According to r²SCAN with HSE06 band edges, a Se vacancy defect in Cu2CdSiTeSe3 (Cm) (2a (0.89, 0, 0.74), allowed μi giving the lowest defect ΔHf) has a formation energy at the VBM for charge state 0 of 1.79 eV and a formation energy at the VBM for charge state -2 of 4.60 eV.

According to r2SCAN meta-GGA, Sc3AsP2 (P-3m1) has an average QTAIM atomic volume of Sc of 10.7 Å³, an average QTAIM atomic volume of As of 29.0 Å³ and an average QTAIM atomic volume of P of 27.5 Å³.

At the r²SCAN with HSE06 band edges level, interstitial H in As2O5 (P212121) (remark: further charges may be stable) shows a number of unpaired spins in charge state +1 of 0.00 and a number of unpaired spins in charge state 0 of 1.

According to r2SCAN meta-GGA, the (1 0 3) facet of Fe2Ni (I4/mmm) has a surface energy per unit area of 2.4 J/m^2.

According to r²SCAN with HSE06 band edges, a Zn vacancy defect in Y2ZnO4 (C2/m) (at the defect's most favorable μ limit) has a formation energy at the VBM for charge state +2 of 0.55 eV, a formation energy at the VBM for charge state +1 of 1.40 eV, a formation energy at the VBM for charge state -1 of 3.90 eV and a formation energy at the VBM for charge state -2 of 5.57 eV.

According to HSE06 hybrid DFT, BiInSe3 (Pnma) has a calculated min. direct gap of 2.111 eV.

At the DFT (PBEsol) level, Bi2ScAlO6 (R3) ((0001) plane strained biaxially by +1.5%, remaining dimensions unchanged) shows a wavenumber of the lowest-lying optical phonon at the Brillouin zone centre (negative if imaginary) of 71.47 cm^-1, an average electronic part of the relative permittivity of 6.146, a polarization-averaged long-wavelength refractive index of 2.479 and a Δn (ne − no) of -0.080.

At the r²SCAN+D3(BJ) level, a sheet of AlGeTe3 (P-31m) (2 layers) shows an energy of cleavage of 0.3 J/m^2.

At the r2SCAN meta-GGA level, CsLa8Zn4Ge3AsO9 (P21/m) shows a volumetric mass density of 6.21 g/cm3, an energy above the convex hull of competing phases of 22 meV/atom and a cohesion energy of 5.39 eV per atom.

At the r2SCAN meta-GGA level, YRh4Ga6 (P-6m2) shows an unscreened Drude plasma energy of 4.36 eV, an unscreened plasma energy (minimum over polarisation directions) of 3.06 eV, a lowest plasmon energy of 14.90 eV, a quasi-static Q_LSPR (−ε1/ε2) at 633 nm of 0.29, a solar absorptance at zero transmittance of 35 % and a visible transmittance T_vis at a film thickness of 10 nm of 26 %.

According to r²SCAN+rVV10, Ti2SiAsTe2 (P-4m2) has a stiffness matrix element C11 of 174 GPa, a stiffness matrix element C12 of 47.5 GPa, a stiffness matrix element C13 of 20.5 GPa, a stiffness matrix element C33 of 47.2 GPa, a stiffness matrix element C44 of 19.3 GPa and a stiffness matrix element C66 of 71.6 GPa.

According to HSE06 with spin-orbit coupling where it matters, at 300 K, ZnAs (Pbca) has a valence-band DOS effective mass md* from HSE06 of 0.55 mₑ.

At the r²SCAN+U level, Tl2AgCo3F12 (R-3m) shows a 6s orbital population per Tl atom (occupied states) of 1.9, a centre of gravity of the occupied Tl 6s states with respect to the top of the valence band of -2.29 eV, a 6p orbital population per Tl atom (occupied states) of 0.4, a centre of gravity of the occupied Tl 6p states with respect to the top of the valence band of -3.63 eV, a 4d orbital population per Ag atom (occupied states) of 9.9 and a centre of gravity of the occupied Ag 4d states with respect to the top of the valence band of -0.52 eV.

At the r²SCAN with HSE06 band edges level, H in an interstitial position in Y3CuO6 (P-1) shows a number of unpaired spins in charge state +1 of 0.00 and a number of unpaired spins in charge state 0 of 1.

At the r²SCAN+rVV10 with HSE06 band edges level, the LaOBr(001) [P4/nmm]/Ca2ZnN2(001) [I4/mmm] heterointerface shows a valence band offset ΔEv (positive if lower in Ca2ZnN2) of -4.04 eV and a conduction band offset ΔEc (positive if lower in Ca2ZnN2) of -0.61 eV.

At the HSE06 hybrid DFT level, AcH2F6 (C2/m) shows a calculated energy gap of 4.0 eV.

According to HSE06 hybrid DFT, Si2BP (I212121) has a calculated minimum direct band gap of 0.84 eV.

According to r²SCAN+U, CoO2 (Pbcn) has an average Co Bader charge of 1.62 e and an average O Bader charge of -0.81 e.

At the r²SCAN+rVV10 level, Ba2PdAl (R3m) shows a μ_Pd of 0.07 μB and a μ_Al of 0.04 μB.

According to r²SCAN+U, Co3B7O13I (R3c) has a modulus of elasticity in shear of 99 GPa and a Young modulus of 245 GPa.

According to r²SCAN+rVV10 shifted to the HSE06 gap, FrGdS2 (R-3m) has an ordinary-ray index of refraction at a wavelength of 589 nm of 2.36 and a real part of the refractive index for E ∥ c at 589 nm of 2.29.

According to r²SCAN+rVV10, Pt3RhTe8 (C2/m) has a 5d orbital population per Pt atom (occupied states) of 8.8, a band center ε_5d − EF of occupied Pt states of -4.25 eV, a 4d orbital population per Rh atom (occupied states) of 8.3, a band center ε_4d − EF of occupied Rh states of -2.91 eV, a 5s orbital population per Te atom (occupied states) of 1.9 and a band center ε_5s − EF of occupied Te states of -11.89 eV.

According to DFT (PBEsol), the (0 0 1) facet of CrB-type manganese monoboride (13.2 Å thin film) has a surface energy per unit area of 3.5 J/m^2.

According to r²SCAN+rVV10, PdSBr3 (C2/c) has a 4d orbital population per Pd atom (occupied states) of 8.7, a centre of gravity of the occupied Pd 4d states with respect to the top of the valence band of -3.75 eV, a 3p orbital population per S atom (occupied states) of 4.0, a 4p orbital population per Br atom (occupied states) of 5.2 and a centre of gravity of the occupied Br 4p states with respect to the top of the valence band of -2.47 eV.

According to r2SCAN meta-GGA, Ba2MgIn6 (P-3m1) has a density of electronic states at εF of 0.44 per eV per atom.

At the r²SCAN+rVV10 level, Cs2CaMgBi2 (P-4m2) shows a zz component of the Cs electric-field-gradient tensor in its principal axis system of -1.44 ×10²¹ V/m², a (Vxx − Vyy)/Vzz at the Cs site of 0.13, a Cs quadrupolar coupling magnitude of 0.119 MHz, a maximum cesium nuclear quadrupole resonance (NQR) frequency of 0.026 MHz, a zz component of the Ca electric-field-gradient tensor in its principal axis system of 0.83 ×10²¹ V/m² and a (Vxx − Vyy)/Vzz at the Ca site of 0.00.

According to PET-MAD-S 1.6 (machine-learned potential), In3Al2P3As2 (Imm2) has a wavenumber of the lowest-lying optical phonon at the Brillouin zone centre (negative if imaginary) of 48.88 cm^-1.

At the r2SCAN meta-GGA level, TiMnPtAl (F-43m) shows a calculated energy gap of 0.5 eV.

According to r2SCAN meta-GGA, Sr2CoB10 (Pbam) has an atomic volume of 11 Å^3/atom.

According to r²SCAN+rVV10 with HSE06 band edges, Fe on In's site in BaIn2Se4 (Fddd) (site 32h at 0.09 0.3 0.25, in the growth that favours it most) (remark: further charges may be stable) has a ΔHf (EF = E_VBM + Eg/2) of 0.36 eV.

According to r²SCAN+rVV10 with HSE06 band edges, the NaTlO2(10-14) [R-3m]/BaTiO3(110) [P4mm] heterointerface has a valence band offset ΔEv (positive if lower in BaTiO3) of -0.160 eV and a conduction band offset ΔEc (positive if lower in BaTiO3) of -1.62 eV.

According to r²SCAN+rVV10, C16H16Cl2O2Sn (Cc) has a 5s orbital population per Sn atom (occupied states) of 1.1, a centre of gravity of the occupied Sn 5s states with respect to the top of the valence band of -6.09 eV, a 5p orbital population per Sn atom (occupied states) of 1.5, a centre of gravity of the occupied Sn 5p states with respect to the top of the valence band of -2.58 eV, a 1s orbital population per H atom (occupied states) of 0.7 and a centre of gravity of the occupied H 1s states with respect to the top of the valence band of -4.80 eV.